Calculated properties

* CeAl (Cmcm, #63): r²SCAN total spin moment 1.1 μB/formula unit
* LaMg2TaN4 (P3121, #152): r²SCAN total magnetic moment per formula unit 0.00 μB
* Ge3As2 (R-3m): optB86b-vdW total spin moment 0.00 μB/formula unit
* Sm2MgPdO6 (P21/c, #14): r²SCAN (remark: 4f moments left out) total magnetic moment 0.00 μB per formula unit
* LiTiCoSi (F-43m, #216): r²SCAN net magnetic moment 0.00 μB per formula unit
* Cs4LiInSn3 (P1, #1): r²SCAN net magnetic moment 0.00 μB per formula unit
* NaTaN2 (R-3m): r²SCAN total magnetic moment per formula unit 0.00 μB
* Sc2TaGe2 (P4/mbm, #127): r²SCAN total spin moment 0.00 μB per formula unit
* NdBiO2Te (P21/m, #11): HSE06 (remark: another spin order may be lower) net magnetic moment 3.0 μB per formula unit
* MnCo2B (Amm2, #38): r²SCAN net magnetic moment 0.00 μB/formula unit
* LiLuOF2 (P21/c, #14): r²SCAN magnetic moment per formula unit 0.00 μB
* LiNi2Sb (Fm-3m): HSEsol total magnetic moment 0.00 μB/formula unit